Computed values

According to PBEsol, ZrGeO₄ in #88 has a unit cell volume (24 atoms) of 249.8 Å³.